monoclinic SrGe2S5 (space group C2, No. 5) | DFT (r2SCAN) | unit cell volume 393.4 Å³ | number of formula units Z 2 | volume per atom 24.59 Å³